First-principles data

ordered RbNa2As0.5P0.5 [Pmm2, No. 25] was studied in HSE12s, where its electron effective mass equals 0.13 mₑ.

Within r2SCAN+U, SrCa2VF8 [P2/m, No. 10] is found to have an electron effective mass of 0.60 mₑ.

magnesium orthotitanate (Mg2TiO4) [C2, No. 5] was studied in DFT (r2SCAN), where its electron effective mass equals 8.70 mₑ.

Within r2SCAN+D3(BJ)-ATM, NaAg4I5 [I4/mmm, No. 139] is found to have an electron effective mass of 0.47 mₑ.

Within mTASK, Na2TiSe3 [Imm2] (remark: doubtful) is found to have an electron effective mass of 2.17 mₑ.

Sr3ZnO4 [I-42m, No. 121] was studied in DFT-PBEsol, where its electron effective mass equals 0.38 mₑ.

ordered Mg0.5Zn1.5AgF5 [Cm, No. 8] was studied in DFT-PBEsol, where its electron effective mass equals 0.47 mₑ.

Within r2SCAN+U, Na2NiHfO4 [P2/m] is found to have an electron effective mass of 12.00 mₑ.

Within r2SCAN+U, AgCuFe2O4 [P-6m2, No. 187] is found to have an electron effective mass of 3.30 mₑ.

C12H20N12Na2NiO18 [P-1, No. 2] was studied in r2SCAN+rVV10, where its electron effective mass equals 47.00 mₑ.

NaAgZnSnS4 [I-4, No. 82] was studied in mBEEF, where its electron effective mass equals 0.26 mₑ.

Hf3Pt2S7Se3 [P3m1, No. 156] was studied in r2SCAN+D3(BJ), where its electron effective mass equals 0.65 mₑ.

C6H24F6N2O2Sn [C2/m] was studied in r2SCAN+rVV10, where its electron effective mass equals 1.10 mₑ.

zinc gallate (ZnGa2O4) [Imma, No. 74] was studied in DFT (r2SCAN), where its electron effective mass equals 0.26 mₑ.

YTaBi2O8 [Imm2, No. 44] was studied in hybrid DFT (HSE06), where its electron effective mass equals 0.72 mₑ.

Within r2SCAN+rVV10, C10H8N2O4 [P21] is found to have an electron effective mass of 12.00 mₑ.

NaSeH [R3m, No. 160] was studied in DFT (r2SCAN), where its electron effective mass equals 0.29 mₑ.

CdMnTe2 [Pmm2, No. 25] was studied in hybrid DFT (HSE06) (remark: not the ground state), where its electron effective mass equals 0.11 mₑ.

C3H12AlN [R3m, No. 160] was studied in rVV10 (remark: doubtful), where its electron effective mass equals 1.76 mₑ.

Within HLE17, double perovskite strontium aluminum tantalate [Fm-3m, No. 225] is found to have an electron effective mass of 1.09 mₑ.

KRbGa2Te4 [I422] was studied in DFT-PBEsol, where its electron effective mass equals 0.27 mₑ.

Within r2SCAN+rVV10, C10H6N2O6Re2 [P21/m] is found to have an electron effective mass of 7.50 mₑ.

Within DFT (r2SCAN), LiZnF3 [R3c, No. 161] is found to have an electron effective mass of 0.56 mₑ.

ordered Hf0.4Zr0.6Se2 [C2/m, No. 12] was studied in r2SCAN+D3(BJ)-ATM (remark: doubtful), where its electron effective mass equals 0.53 mₑ.